Simulation summary

Cr2Co5NiS8 [I-4m2] by PET-OMat-S (machine-learned potential) → volume 17.1 A^3/atom
LaScO3 [R-3c] by r2SCAN meta-GGA → ΔE_hull 22 meV atom⁻¹, cohesive energy (E_coh) 7.11 eV/atom, crystal density 5.79 g/cc; vs experiment: LaScO3 (perovskite, Pnma): density 5.786 g/cm³ (from unit-cell volume)
Cu in contact with Ge(100) by r2SCAN meta-GGA → interface energy E_int 1.17 J/m²
Rb4SrPu3O12 [Im-3m] by r2SCAN meta-GGA → bulk modulus B 97 GPa
Ba2TiCuN [P4/mmm] by HSEsol → volume 25.6 A^3/atom
AsTeCl [P3m1] by r2SCAN+rVV10 → phonon cut-off frequency ν_max 262 cm^-1, highest zone-center longitudinal optical phonon frequency 257 cm^-1, average phonon wavenumber 124 cm^-1, θD (from mean phonon frequency) 238 K, widest phononic band gap 0 cm^-1, ZPE 23.0 meV atom⁻¹
RhInSn2 [Cmcm] by r2SCAN meta-GGA → Rh 4d orbital occupancy per atom 8.5, occupied Rh 4d band centre relative to EF -2.90 eV, In 5s orbital occupancy per atom 1.3, occupied In 5s band centre relative to EF -5.22 eV, In 5p orbital occupancy per atom 1.7, occupied In 5p band centre relative to EF -4.38 eV
Au2Bi2O2SSe [P4mm] by SevenNet-0+D3(BJ) (machine-learned potential) → frequency of the lowest Γ-point optical mode (negative values denote imaginary frequencies) -98.26 cm^-1
non-crystalline Al20La20O60, interstitial carbon atom, site-averaged by HSE06 hybrid DFT (remark: this method missed its lab check; a learned potential made the glass) → vertical (Franck–Condon) +1 → +2 transition level above the VBM 2.05 eV, vertical transition level (+1 → +2), depth below the conduction band minimum 3.22 eV, vertical (Franck–Condon) 0 → +1 transition level above the VBM 1.90 eV, vertical transition level (0 → +1), depth below the conduction band minimum 3.37 eV, vertical (Franck–Condon) 0 → -1 transition level above the VBM 4.89 eV, vertical transition level (0 → -1), depth below the conduction band minimum 0.38 eV
Cs2AgInAt6 [Fm-3m] by r2SCAN+rVV10 → calculated bandgap energy 0.00 eV
TiNi4Rh [P6/mmm] by r2SCAN meta-GGA → formation energy from the elements -0.29 eV/atom
TaNbVW [F-43m] by r2SCAN meta-GGA → logarithmic derivative of the magnetic moment with respect to volume 3.19, B 190 GPa